| crystal | symmetry | method | remark | result |
|---|---|---|---|---|
| B2 Os5 Si1 W2 | P4/mbm, tetragonal | DFT-PBE | - | unit cell volume (20 atoms) 252.6 Å³; volume per atom 12.63 Å³ |
| FeSc3O6 | Amm2 | DFT (r2SCAN) | - | unit cell volume (20 atoms) 218.6 Å³; volume per atom 10.93 Å³ |
| O6 Pa2 Sr1 | Fddd, orthorhombic | DFT (r2SCAN) | - | unit cell volume (Z = 16) 1974 Å³ |
| InGaPSb | P3m1 | DFT-PBEsol | - | unit cell volume (4 atoms) 107.6 Å³ |
| ZrSe | P4/nmm | hybrid DFT (HSE06) | - | unit cell volume (4 atoms) 81.42 Å³ |
| Ca1 Cs4 I6 | R3̄c, rhombohedral | r2SCAN+rVV10 | - | unit cell volume (hexagonal axes, Z = 6) 3273 Å³ |
| Ag1 Te2 Y1 | Pmm2, orthorhombic | optB88-vdW | - | unit cell volume (Z = 1) 115.0 Å³ |
| K3 P1 Sr2 | P3̄m1, trigonal | DFT (r2SCAN) | - | unit cell volume 680.6 Å³; number of formula units Z 2; volume per atom 56.72 Å³ |
| TiTaC | P3m1 | PET-OMat-S (machine-learned potential) | - | unit cell volume (Z = 1) 40.65 Å³ |
| Al3 Sn1 | I4/mmm, tetragonal | DFT (r2SCAN) | doubtful: it relaxed to a cell whose proportions differ from the given one's by over 8% | unit cell volume 150.5 Å³; number of formula units Z 2 |
| La2 N1 Sb1 | Pnma, orthorhombic | r2SCAN+rVV10 | - | unit cell volume (Z = 4) 438.9 Å³ |
| As16 Be1 Ca7 Mn16 | Pm, monoclinic | DFT (r2SCAN) | - | unit cell volume (Z = 1) 842.4 Å³ |
| Au1 Pb1 Pd1 | Cmcm, orthorhombic | DFT (r2SCAN) | - | unit cell volume (12 atoms) 242.4 Å³; volume per atom 20.20 Å³ |
| Ag1 H4 Tl3 | Imm2, orthorhombic | hybrid DFT (HSE06) | - | unit cell volume (16 atoms) 294.5 Å³ |
| Cs1 F6 Pa1 | R3̄, rhombohedral | DFT (r2SCAN) | - | unit cell volume (hexagonal axes, 24 atoms) 463.7 Å³ |
| As2 B5 P1 Sb2 | Imm2, orthorhombic | DFT (r2SCAN) | - | unit cell volume 298.6 Å³; number of atoms in the cell 20; volume per atom 14.93 Å³ |
| Mg4 S1 Se3 | P4̄3m, cubic | r2SCAN+rVV10 | - | unit cell volume (8 atoms) 200.2 Å³ |
| In2 O6 Te1 | P321, trigonal | r2SCAN+rVV10 | - | unit cell volume (27 atoms) 331.0 Å³ |
| stannite BeCu₂SnS₄ | - | DFT (r2SCAN) | - | unit cell volume 293.0 Å³; number of formula units Z 2; volume per atom 18.31 Å³ |
| Cd1 Cu2 Hg1 Mg4 Se8 | Pm, monoclinic | PET-MAD-S 1.6 (machine-learned potential) | - | unit cell volume 406.6 Å³; number of formula units Z 1 |
| TaMoN2 | P63/mmc | MACE-MPA-0 (machine-learned potential) | - | unit cell volume 84.77 Å³; number of atoms in the cell 8 |
| Li2 P1 Pt1 | P3m1, trigonal | DFT (r2SCAN) | - | unit cell volume 175.4 Å³; number of atoms in the cell 12 |
| ScVO3 | Pnma | DFT (r2SCAN) | - | unit cell volume (Z = 4) 205.0 Å³; volume per atom 10.25 Å³ |
| As4 Br1 Rb3 Zn4 | P4/mmm, tetragonal | DFT (r2SCAN) | - | unit cell volume 310.9 Å³; number of atoms in the cell 12; volume per atom 25.91 Å³ |